First-principles data

Task: estimate the r²SCAN result for a (10$\bar{1}$1)-oriented surface of Ir$_{3}$ScSi$_{7}$ (R$\bar{3}$c, rhombohedral) (outermost layer IrSi, subsurface Sc and, on the other side, outermost layer Si, subsurface Si, IrSi and Si).
Answer: mean specific surface energy 1.84 J/m2 and average tensile surface stress (τ$_{11}$ + τ$_{22}$)/2 1.6 N/m

Q: What does r²SCAN give for a (10$\bar{1}$0)-oriented surface of AlGaSr (P$\bar{6}$m2, hexagonal) (outermost layer Sr, subsurface Ga and, on the other side, outermost layer Al, subsurface Ga)?
A: The mean specific surface energy is 1.13 J/m2 and the average tensile surface stress (τ$_{11}$ + τ$_{22}$)/2 is 0.2 N/m.

Q: What does r²SCAN give for a (100)-oriented surface of Al$_{3}$CoMn$_{2}$ (P4/mmm, tetragonal) (outermost layer Mn$_{2}$Co, subsurface 3 Al and, on the other side, outermost layer 3 Al, subsurface Mn$_{2}$Co)?
A: The mean specific surface energy is 2.14 J/m2 and the average tensile surface stress (τ$_{11}$ + τ$_{22}$)/2 is 1.4 N/m.

Q: What does r²SCAN give for a (0001)-oriented surface of Mn$_{4}$O$_{8}$Zn (R$\bar{3}$m, rhombohedral) (outermost layer 4 O, subsurface 4 Mn and, on the other side, outermost layer Zn, subsurface 4 O)?
A: The mean specific surface energy is 0.69 J/m2 and the average tensile surface stress (τ$_{11}$ + τ$_{22}$)/2 is 0.9 N/m.

Q: What does r²SCAN give for the (0001) surface of Zr2PbC (P63/mmc) (ending in Zr over C and, on the other side, ending in Pb over Zr)?
A: The mean specific surface energy is 1.55 J/m2 and the average tensile surface stress (τ$_{11}$ + τ$_{22}$)/2 is 2.3 N/m.

Q: What does r²SCAN give for a (0001)-oriented surface of C$_{2}$SiTi$_{3}$ (P6$_{3}$/mmc, hexagonal) (outermost layer Ti, subsurface C and, on the other side, outermost layer Si, subsurface Ti)?
A: The mean specific surface energy is 2.77 J/m2 and the average tensile surface stress (τ$_{11}$ + τ$_{22}$)/2 is -0.2 N/m.

Q: What does r²SCAN give for the (001) surface of Cu2Al2TeS3 (C2) (ending in Cu over Te and, on the other side, ending in S over Al)?
A: The mean specific surface energy is 0.45 J/m2 and the average tensile surface stress (τ$_{11}$ + τ$_{22}$)/2 is 0.5 N/m.

Task: estimate the r²SCAN result for a (101)-oriented surface of BeHgSe$_{2}$ (I$\bar{4}$2d, tetragonal) (outermost layer half a layer of Hg, subsurface Se).
Answer: mean specific surface energy 0.50 J/m2, E − E$_{VBM}$ of occupied surface states 0.55 eV and average tensile surface stress (τ$_{11}$ + τ$_{22}$)/2 -0.1 N/m

Q: What does r²SCAN give for a (10$\bar{1}$0)-oriented surface of Ba$_{4}$Ga$_{5}$SnSr (P$\bar{6}$m2, hexagonal) (outermost layer 2 Ba, subsurface 2 Ga and, on the other side, outermost layer Ga, subsurface Ba$_{2}$Sn)?
A: The mean specific surface energy is 0.66 J/m2 and the average tensile surface stress (τ$_{11}$ + τ$_{22}$)/2 is 0.6 N/m.

Task: estimate the r²SCAN result for a (0001)-oriented surface of Ga$_{2}$Y (P6/mmm, hexagonal) (outermost layer Y, subsurface 2 Ga and, on the other side, outermost layer 2 Ga, subsurface Y).
Answer: mean specific surface energy 1.63 J/m2 and average tensile surface stress (τ$_{11}$ + τ$_{22}$)/2 -1.2 N/m

Q: What does r²SCAN give for a (0001)-oriented surface of FeGe$_{2}$La$_{6}$S$_{14}$ (P3, trigonal) (outermost layer half a layer of S, subsurface La$_{3}$S$_{3}$ and, on the other side, outermost layer half a layer of S, subsurface S)?
A: The mean specific surface energy is 0.69 J/m2 and the average tensile surface stress (τ$_{11}$ + τ$_{22}$)/2 is 1.4 N/m.

Task: estimate the r²SCAN result for the (011) surface of CaLa3Au2 (Pmc21) (ending in LaAu over Ca and, on the other side, ending in Au over CaLa).
Answer: mean specific surface energy 0.88 J/m2 and average tensile surface stress (τ$_{11}$ + τ$_{22}$)/2 0.9 N/m

Q: What does r²SCAN give for a (111)-oriented surface of Ca$_{2}$Pd$_{2}$Si (Fdd2, orthorhombic) (outermost layer CaPd, subsurface Ca and, on the other side, outermost layer Ca, subsurface Si)?
A: The mean specific surface energy is 0.97 J/m2 and the average tensile surface stress (τ$_{11}$ + τ$_{22}$)/2 is 1.3 N/m.

Q: What does r²SCAN give for a (001)-oriented surface of Au$_{2}$BiEr$_{5}$ (I4/mcm, tetragonal) (outermost layer Bi, subsurface 2 Er and, on the other side, outermost layer 2 Er, subsurface ErAu$_{2}$)?
A: The mean specific surface energy is 0.92 J/m2 and the average tensile surface stress (τ$_{11}$ + τ$_{22}$)/2 is 0.7 N/m.

Q: What does r²SCAN give for a (011)-oriented surface of O$_{11}$Zr$_{6}$ (Pmm2, orthorhombic) (outermost layer O, subsurface 2 Zr and, on the other side, outermost layer O, subsurface O, 2 Zr, O, O, O, O, 2 Zr, O, O, O and O)?
A: The mean specific surface energy is 1.37 J/m2 and the average tensile surface stress (τ$_{11}$ + τ$_{22}$)/2 is 3.4 N/m.

Task: estimate the r²SCAN result for a (001)-oriented surface of RuZn$_{3}$ (I4/mmm, tetragonal) (outermost layer 2 Zn, subsurface Zn and, on the other side, outermost layer Zn, subsurface Ru).
Answer: mean specific surface energy 1.70 J/m2 and average tensile surface stress (τ$_{11}$ + τ$_{22}$)/2 1.8 N/m